With r2SCAN shifted to the HSE06 gap, we obtain for Pb5ZrTi4O15 (Cmm2) a direct optical absorption onset E_onset at 1 μm⁻¹ of 4.12 eV, a calculated absorption onset energy minus bandgap of 0.91 eV, a direct optical absorption onset E_onset at 10 μm⁻¹ of 4.66 eV, an α_direct at λ = 589 nm of 0.00 per μm and a limiting efficiency of a 0.5-micrometre-thick solar cell based on the direct absorption spectrum of 0.0 %.
With r2SCAN shifted to the HSE06 gap, we obtain for rhabdophane-type samarium(III) phosphate (P6_422, No. 181) (remark: 4f levels left out) a direct optical absorption onset E_onset at 1 μm⁻¹ of 7.56 eV, a calculated absorption onset energy minus bandgap of 0.45 eV, a direct optical absorption onset E_onset at 10 μm⁻¹ of 7.81 eV, an α_direct at λ = 589 nm of 0.00 per μm and a limiting efficiency of a 0.5-micrometre-thick solar cell based on the direct absorption spectrum of 0.0 %.
Calculations on KH2PO4 (P2/c) with r2SCAN shifted to the HSE06 gap yield a direct optical absorption onset E_onset at 1 μm⁻¹ of 7.65 eV, a calculated absorption onset energy minus bandgap of 0.85 eV, a direct optical absorption onset E_onset at 10 μm⁻¹ of 8.89 eV, an α_direct at λ = 589 nm of 0.00 per μm and a limiting efficiency of a 0.5-micrometre-thick solar cell based on the direct absorption spectrum of 0.0 %.
With r2SCAN+U shifted to the HSE06 gap, we obtain for CaFeSi2O6 (P-1) a direct optical absorption onset E_onset at 1 μm⁻¹ of 4.88 eV, a calculated absorption onset energy minus bandgap of 1.25 eV, a direct optical absorption onset E_onset at 10 μm⁻¹ of 6.89 eV, an α_direct at λ = 589 nm of 0.00 per μm and a limiting efficiency of a 0.5-micrometre-thick solar cell based on the direct absorption spectrum of 0.0 %.
With r2SCAN+rVV10 shifted to the HSE06 gap, we obtain for C5H6O6U (P21/c) a direct optical absorption onset E_onset at 1 μm⁻¹ of 4.73 eV, a calculated absorption onset energy minus bandgap of 0.06 eV, a direct optical absorption onset E_onset at 10 μm⁻¹ of 4.91 eV, an α_direct at λ = 589 nm of 0.00 per μm and a limiting efficiency of a 0.5-micrometre-thick solar cell based on the direct absorption spectrum of 0.0 %.
Calculations on Cs3MnF7 (P4/mbm, No. 127) with r2SCAN+U shifted to the HSE06 gap yield a direct optical absorption onset E_onset at 1 μm⁻¹ of 5.60 eV, a calculated absorption onset energy minus bandgap of 1.57 eV, a direct optical absorption onset E_onset at 10 μm⁻¹ of 6.29 eV, an α_direct at λ = 589 nm of 0.00 per μm and a limiting efficiency of a 0.5-micrometre-thick solar cell based on the direct absorption spectrum of 0.0 %.
With r2SCAN shifted to the HSE06 gap, we obtain for Gd3(BO3)2F3 (C2/c) a direct optical absorption onset E_onset at 1 μm⁻¹ of 7.47 eV, a calculated absorption onset energy minus bandgap of 0.11 eV, a direct optical absorption onset E_onset at 10 μm⁻¹ of 8.21 eV, an α_direct at λ = 589 nm of 0.00 per μm and a limiting efficiency of a 0.5-micrometre-thick solar cell based on the direct absorption spectrum of 0.0 %.
With r2SCAN+rVV10 shifted to the HSE06 gap, we obtain for C14H8Cl5O3PS (P-1, No. 2) a direct optical absorption onset E_onset at 1 μm⁻¹ of 4.57 eV, a calculated absorption onset energy minus bandgap of 0.03 eV, a direct optical absorption onset E_onset at 10 μm⁻¹ of 4.79 eV, an α_direct at λ = 589 nm of 0.00 per μm and a limiting efficiency of a 0.5-micrometre-thick solar cell based on the direct absorption spectrum of 0.0 %.